First-principles data

## MoRh₅In₄ [P4/mmm]
r2SCAN results
reflectivity (450 nm): 48 %
reflectivity (550 nm): 54 %
reflectivity (633 nm): 56 %
reflectivity (650 nm): 57 %

## Ti₂NbCu [P4/mmm]
r2SCAN results
reflectivity (450 nm): 54 %
reflectivity (550 nm): 58 %
reflectivity (633 nm): 60 %
reflectivity (650 nm): 60 %

## Sr₂Pt₃AgIn₄ [P4̄m2]
r2SCAN results
reflectivity (450 nm): 53 %
reflectivity (550 nm): 65 %
reflectivity (633 nm): 65 %
reflectivity (650 nm): 65 %

## SrCuGa₂Si [Imm2]
r2SCAN results
reflectivity (450 nm): 56 %
reflectivity (550 nm): 52 %
reflectivity (633 nm): 46 %
reflectivity (650 nm): 46 %

## Sr4Au5Ge2 [P2/m]
r2SCAN results
reflectivity (450 nm): 45 %
reflectivity (550 nm): 49 %
reflectivity (633 nm): 52 %
reflectivity (650 nm): 53 %

## Mg₄Au₅In [P4/mmm]
r2SCAN results
reflectivity (450 nm): 85 %
reflectivity (550 nm): 86 %
reflectivity (633 nm): 86 %
reflectivity (650 nm): 86 %

## Sr₃Cu₂Zn₄ [C2/m]
r2SCAN results
reflectivity (450 nm): 59 %
reflectivity (550 nm): 66 %
reflectivity (633 nm): 67 %
reflectivity (650 nm): 68 %

## Mg₂CuAu₉ [P4/mmm]
r2SCAN results
reflectivity (450 nm): 50 %
reflectivity (550 nm): 55 %
reflectivity (633 nm): 84 %
reflectivity (650 nm): 86 %

## Ba₂Pd₄InGa₃ [P4̄m2]
r2SCAN results
reflectivity (450 nm): 47 %
reflectivity (550 nm): 67 %
reflectivity (633 nm): 68 %
reflectivity (650 nm): 70 %

## Zr₆Rh₇Ga₁₆ [Fm3̄m]
r2SCAN results
reflectivity (450 nm): 51 %
reflectivity (550 nm): 54 %
reflectivity (633 nm): 54 %
reflectivity (650 nm): 54 %

## Mn₄Ir₂GaSi [P4̄m2]
r2SCAN results
reflectivity (450 nm): 54 %
reflectivity (550 nm): 49 %
reflectivity (633 nm): 52 %
reflectivity (650 nm): 52 %

## Ti3NiGa2C [Fd-3m]
r2SCAN results
reflectivity (450 nm): 44 %
reflectivity (550 nm): 46 %
reflectivity (633 nm): 53 %
reflectivity (650 nm): 54 %

## ScMgPt₂Ga₄ [Amm2]
r2SCAN results
reflectivity (450 nm): 54 %
reflectivity (550 nm): 54 %
reflectivity (633 nm): 54 %
reflectivity (650 nm): 54 %

## Ag₃Au₄Zn₂ [C2/m]
r2SCAN results
reflectivity (450 nm): 58 %
reflectivity (550 nm): 84 %
reflectivity (633 nm): 89 %
reflectivity (650 nm): 90 %

## Sr₂Pt₂Cu [Immm]
r2SCAN results
reflectivity (450 nm): 40 %
reflectivity (550 nm): 43 %
reflectivity (633 nm): 43 %
reflectivity (650 nm): 44 %

## ordered Sr₀.₅Ca₂.₅Mg₂ [P4/mmm]
r2SCAN results
reflectivity (450 nm): 56 %
reflectivity (550 nm): 60 %
reflectivity (633 nm): 62 %
reflectivity (650 nm): 63 %

## NbNiRhGa [I-4m2]
r2SCAN results
reflectivity (450 nm): 51 %
reflectivity (550 nm): 52 %
reflectivity (633 nm): 55 %
reflectivity (650 nm): 54 %

## Sc₃Rh₂Ga₉ [Immm]
r2SCAN results
reflectivity (450 nm): 52 %
reflectivity (550 nm): 57 %
reflectivity (633 nm): 56 %
reflectivity (650 nm): 55 %

## BaAg2BS4 [I-42m]
r2SCAN results
reflectivity (450 nm): 17 %
reflectivity (550 nm): 10 %
reflectivity (633 nm): 9 %
reflectivity (650 nm): 10 %

## RhHg2 [P4/mmm]
r2SCAN results
reflectivity (450 nm): 33 %
reflectivity (550 nm): 40 %
reflectivity (633 nm): 49 %
reflectivity (650 nm): 51 %

## Y₂Rh₃PtIn₂ [P3m1]
r2SCAN results
reflectivity (450 nm): 51 %
reflectivity (550 nm): 57 %
reflectivity (633 nm): 59 %
reflectivity (650 nm): 59 %

## face-centered cubic Rb
r2SCAN results
reflectivity (450 nm): 67 %
reflectivity (550 nm): 78 %
reflectivity (633 nm): 86 %
reflectivity (650 nm): 87 %

## PaCuPO [P4/nmm]
r2SCAN results
reflectivity (450 nm): 45 %
reflectivity (550 nm): 47 %
reflectivity (633 nm): 43 %
reflectivity (650 nm): 42 %

## TaV₅W₄ [P4/mmm]
r2SCAN results
reflectivity (450 nm): 55 %
reflectivity (550 nm): 55 %
reflectivity (633 nm): 54 %
reflectivity (650 nm): 54 %

## Ac₄B₄Br₅ [C2/m]
r2SCAN+rVV10 results
reflectivity (450 nm): 25 %
reflectivity (550 nm): 25 %
reflectivity (633 nm): 22 %
reflectivity (650 nm): 22 %

## Ag2Zn3Al2 [C2/m]
r2SCAN results
reflectivity (450 nm): 79 %
reflectivity (550 nm): 77 %
reflectivity (633 nm): 76 %
reflectivity (650 nm): 76 %

## Hf₃Zn₂Al₃ [Cmcm]
r2SCAN results
reflectivity (450 nm): 44 %
reflectivity (550 nm): 50 %
reflectivity (633 nm): 53 %
reflectivity (650 nm): 54 %

## ZrTi₂Fe₃ [P4/mmm]
r2SCAN results
reflectivity (450 nm): 48 %
reflectivity (550 nm): 50 %
reflectivity (633 nm): 51 %
reflectivity (650 nm): 51 %

## Ba₃Pd₄Bi₄ [Immm]
r2SCAN+rVV10 results
reflectivity (450 nm): 38 %
reflectivity (550 nm): 39 %
reflectivity (633 nm): 45 %
reflectivity (650 nm): 45 %

## Eu₃Pd₂ [R3̄]
r2SCAN results
reflectivity (450 nm): 46 %
reflectivity (550 nm): 50 %
reflectivity (633 nm): 53 %
reflectivity (650 nm): 54 %

## SrPd₃Cu₂ [P6/mmm]
r2SCAN results
reflectivity (450 nm): 58 %
reflectivity (550 nm): 58 %
reflectivity (633 nm): 60 %
reflectivity (650 nm): 60 %

## La₂NiGa₆ [Fm3̄m]
r2SCAN results
reflectivity (450 nm): 62 %
reflectivity (550 nm): 60 %
reflectivity (633 nm): 58 %
reflectivity (650 nm): 58 %